DFT results

Co3C (tricobalt carbide) (Pnma), dilute solid solution of indium / r²SCAN / In solution enthalpy: 1.83 eV / enthalpy of solution of In at saturation: 1.84 eV / misfit volume of In: 11.0 Å³